Simulation summary

- ordered Ge$_{0.75}$Si$_{0.25}$O$_{2}$ (space group Pmmm): r²SCAN softest optical mode frequency at q = 0 (negative if unstable) 127.3 cm^-1, direction-averaged CLTE at 300 K 4.574 ppm/°C, macroscopic Grüneisen parameter at 300 K 1.197, molar heat capacity at constant pressure and 300 K 48.66 J/(mol K), entropy S at T = 298.15 K 36.24 J/(mol K)
- Fe$_{3}$Zn$_{13}$ (space group Amm2): r²SCAN ΔE$_{hull}$ 28 meV/atom, E$_{coh}$ per atom 2.06 eV atom⁻¹, electronic density of states at the Fermi level N(E$_{F}$) 0.36 per eV per atom, Sommerfeld constant without mass enhancement 13.6 mJ/(mol K²), mass density 7.83 g/cm^3
- Nb$_{2}$AlN (space group P6$_{3}$/mmc), ε$_{biax}$ = +1.2% in the (10-10) plane: PBEsol+DMFT coefficient of the T-linear term in the electronic heat capacity 2.848 mJ/(mol K²)
- MgCu2Zn9 (space group P6/mmm): r²SCAN ΔE$_{hull}$ 55 meV/atom, E$_{coh}$ per atom 1.94 eV atom⁻¹, electronic density of states at the Fermi level N(E$_{F}$) 0.23 per eV per atom, Sommerfeld constant without mass enhancement 6.5 mJ/(mol K²), mass density 7.16 g/cm^3
- LaBS$_{3}$ (space group Pna2$_{1}$): r²SCAN molar heat capacity at constant volume at 50 K 28.0 J/(mol K), molar heat capacity at constant volume at 100 K 60.0 J/(mol K), molar heat capacity at constant volume at 200 K 89.0 J/(mol K), molar heat capacity at constant volume at 298 K 102.5 J/(mol K), molar heat capacity at constant volume at 600 K 117.0 J/(mol K), molar heat capacity at constant volume at 1000 K 121.5 J/(mol K)
- ordered Hf$_{0.5}$Zr$_{0.25}$Ti$_{0.25}$O$_{2}$ (space group Cmm2): GGA-PBEsol softest optical mode frequency at q = 0 (negative if unstable) 79.51 cm^-1, direction-averaged CLTE at 300 K 4.064 ppm/°C, macroscopic Grüneisen parameter at 300 K 0.998, molar heat capacity at constant pressure and 300 K 57.96 J/(mol K), entropy S at T = 298.15 K 57.90 J/(mol K)
- Mo3MnInSnC2 (space group P3m1), 1 + 1 superlattice: PBEsol+DMFT coefficient of the T-linear term in the electronic heat capacity 22.288 mJ/(mol K²)
- NiAsO$_{4}$ (space group I4$_{1}$md): r2SCAN+U molar heat capacity at constant volume at 50 K 7.2 J/(mol K), molar heat capacity at constant volume at 100 K 31.8 J/(mol K), molar heat capacity at constant volume at 200 K 76.8 J/(mol K), molar heat capacity at constant volume at 298 K 105.0 J/(mol K), molar heat capacity at constant volume at 600 K 135.6 J/(mol K), molar heat capacity at constant volume at 1000 K 144.0 J/(mol K)
- MoPtPd (space group Imm2): PBEsol+DMFT coefficient of the T-linear term in the electronic heat capacity 5.439 mJ/(mol K²)
- Zn$_{2}$Sn$_{2}$As$_{3}$N (space group C2): r²SCAN molar heat capacity at constant volume at 50 K 57.6 J/(mol K), molar heat capacity at constant volume at 100 K 116.8 J/(mol K), molar heat capacity at constant volume at 200 K 164.8 J/(mol K), molar heat capacity at constant volume at 298 K 181.6 J/(mol K), molar heat capacity at constant volume at 600 K 194.4 J/(mol K), molar heat capacity at constant volume at 1000 K 197.6 J/(mol K)
- Ca$_{4}$RhPd$_{2}$ (space group R-3m): r²SCAN ΔE$_{hull}$ 56 meV/atom, E$_{coh}$ per atom 3.64 eV atom⁻¹, electronic density of states at the Fermi level N(E$_{F}$) 0.31 per eV per atom, Sommerfeld constant without mass enhancement 5.18 mJ/(mol K²), mass density 4.68 g/cm^3
- Ni$_{3}$SbSn$_{2}$ (space group P6/mmm): PBEsol+DMFT coefficient of the T-linear term in the electronic heat capacity 10.248 mJ/(mol K²)
- LaY$_{2}$Mg$_{5}$ (space group I4/mmm): r²SCAN ΔE$_{hull}$ 18 meV/atom, E$_{coh}$ per atom 2.70 eV atom⁻¹, electronic density of states at the Fermi level N(E$_{F}$) 0.66 per eV per atom, Sommerfeld constant without mass enhancement 12.48 mJ/(mol K²), mass density 3.34 g/cm^3
- Hf$_{2}$ZrNiPd$_{3}$As$_{4}$ (space group Pm): r²SCAN ΔE$_{hull}$ 19 meV/atom, E$_{coh}$ per atom 5.11 eV atom⁻¹, electronic density of states at the Fermi level N(E$_{F}$) 0.09 per eV per atom, Sommerfeld constant without mass enhancement 2.3 mJ/(mol K²), mass density 9.66 g/cm^3, ΔH$_{f}$ (incl. SOC) -0.847 eV atom⁻¹
- Ca$_{2}$YCu$_{4}$Ge$_{4}$ (space group Immm): r²SCAN ΔE$_{hull}$ 30 meV/atom, E$_{coh}$ per atom 4.09 eV atom⁻¹, electronic density of states at the Fermi level N(E$_{F}$) 0.40 per eV per atom, Sommerfeld constant without mass enhancement 10.3 mJ/(mol K²), mass density 6.06 g/cm^3
- NbAuZn$_{4}$ (space group P6/mmm): r²SCAN ΔE$_{hull}$ 88 meV/atom, E$_{coh}$ per atom 2.75 eV atom⁻¹, electronic density of states at the Fermi level N(E$_{F}$) 0.35 per eV per atom, Sommerfeld constant without mass enhancement 4.98 mJ/(mol K²), mass density 10.02 g/cm^3, ΔH$_{f}$ (incl. SOC) -0.132 eV atom⁻¹
- Zr$_{2}$TiAuC (space group P4/mmm): r²SCAN ΔE$_{hull}$ 76 meV/atom, E$_{coh}$ per atom 6.09 eV atom⁻¹, electronic density of states at the Fermi level N(E$_{F}$) 0.41 per eV per atom, Sommerfeld constant without mass enhancement 4.85 mJ/(mol K²), mass density 8.57 g/cm^3, ΔH$_{f}$ (incl. SOC) -0.688 eV atom⁻¹
- WC-type niobium nitride (NbN), under +3% shear between [0001] and [11-20]: PBEsol+DMFT coefficient of the T-linear term in the electronic heat capacity 0.258 mJ/(mol K²) [observed: unstrained NbN (phase not stated): Sommerfeld coefficient 2.6 mJ/(mol K²) (low-temperature specific heat)]
- AgGaAl$_{6}$ (space group P4/mmm): r²SCAN ΔE$_{hull}$ 142 meV/atom, E$_{coh}$ per atom 3.28 eV atom⁻¹, electronic density of states at the Fermi level N(E$_{F}$) 0.40 per eV per atom, Sommerfeld constant without mass enhancement 7.52 mJ/(mol K²), mass density 4.19 g/cm^3
- Nb$_{4}$CoNi (space group I422): r²SCAN vibrational entropy S$_{vib}$ at T = 50 K 12.6 J/(mol K), vibrational entropy S$_{vib}$ at T = 100 K 55.2 J/(mol K), vibrational entropy S$_{vib}$ at T = 200 K 133.2 J/(mol K), vibrational entropy S$_{vib}$ at T = 298 K 187.2 J/(mol K), vibrational entropy S$_{vib}$ at T = 600 K 288.0 J/(mol K), vibrational entropy S$_{vib}$ at T = 1000 K 363.6 J/(mol K)
- TaRu$_{2}$P (space group Cmcm): r²SCAN ΔE$_{hull}$ 54 meV/atom, E$_{coh}$ per atom 6.60 eV atom⁻¹, electronic density of states at the Fermi level N(E$_{F}$) 0.36 per eV per atom, Sommerfeld constant without mass enhancement 3.44 mJ/(mol K²), mass density 12.21 g/cm^3, ΔH$_{f}$ (incl. SOC) -0.611 eV atom⁻¹
- RbNiRu2O8 (space group C2/m): r2SCAN+U ΔE$_{hull}$ 61 meV/atom, electronic density of states at the Fermi level N(E$_{F}$) 0.29 per eV per atom, Sommerfeld constant without mass enhancement 8.2 mJ/(mol K²), mass density 4.12 g/cm^3
- wurtzite AlSb (space group P63mc): r2SCAN+rVV10 molar heat capacity at constant volume at 50 K 15.0 J/(mol K), molar heat capacity at constant volume at 100 K 27.4 J/(mol K), molar heat capacity at constant volume at 200 K 40.8 J/(mol K), molar heat capacity at constant volume at 298 K 45.4 J/(mol K), molar heat capacity at constant volume at 600 K 48.6 J/(mol K), molar heat capacity at constant volume at 1000 K 49.4 J/(mol K) [observed: AlSb (F-43m): heat capacity 10.92 cal/(mol K) (273.15 K)]
- TaVB4 (space group P6/mmm): r²SCAN entropy S at T = 298.15 K 78.72 J/(mol K)
- Zn2Mo3O8 (space group P63mc): r2SCAN+U molar heat capacity at constant volume at 50 K 25 J/(mol K), molar heat capacity at constant volume at 100 K 83 J/(mol K), molar heat capacity at constant volume at 200 K 183 J/(mol K), molar heat capacity at constant volume at 298 K 239 J/(mol K), molar heat capacity at constant volume at 600 K 298 J/(mol K), molar heat capacity at constant volume at 1000 K 315 J/(mol K)
- Fe2CoNiGe8 (space group Immm), +0.8% biaxial strain in the (010) plane: PBEsol+DMFT coefficient of the T-linear term in the electronic heat capacity 30.36 mJ/(mol K²)
- Sr2Co3 (space group P-3m1): r2SCAN+rVV10 ΔE$_{hull}$ 106 meV/atom, E$_{coh}$ per atom 3.67 eV atom⁻¹, electronic density of states at the Fermi level N(E$_{F}$) 0.60 per eV per atom, Sommerfeld constant without mass enhancement 7.05 mJ/(mol K²), mass density 4.59 g/cm^3
- CuMgInF$_{6}$ (space group P4$_{2}$nm): r²SCAN ΔE$_{hull}$ 108 meV/atom, E$_{coh}$ per atom 4.20 eV atom⁻¹, electronic density of states at the Fermi level N(E$_{F}$) 0.10 per eV per atom, Sommerfeld constant without mass enhancement 2.16 mJ/(mol K²), mass density 4.61 g/cm^3
- NbRh$_{2}$Al$_{3}$ (space group P4/mmm), (110) surface plane, 4.2 Å thick layer: PBEsol+DMFT coefficient of the T-linear term in the electronic heat capacity 6.834 mJ/(mol K²)
- Ti3P-type Nb$_{3}$Si (space group P4$_{2}$/n): PBEsol with the coupling to phonons electronic heat capacity coefficient γ$_{el}$ 7.40 mJ/(mol K²) [observed: Nb3Si (A15, Pm-3n): Sommerfeld coefficient 24 mJ/(mol K²)]
- Ni$_{14}$GeAs (space group P4/mmm): r²SCAN ΔE$_{hull}$ 45 meV/atom, E$_{coh}$ per atom 4.56 eV atom⁻¹, electronic density of states at the Fermi level N(E$_{F}$) 1.00 per eV per atom, Sommerfeld constant without mass enhancement 37.8 mJ/(mol K²), mass density 9.26 g/cm^3
- KLiTe (space group P4/nmm): r2SCAN, quasi-harmonic to first order, at constant pressure, with the electrons' part, if any C$_{P}$ (r²SCAN, T = 300 K) 73.2 J/(mol K)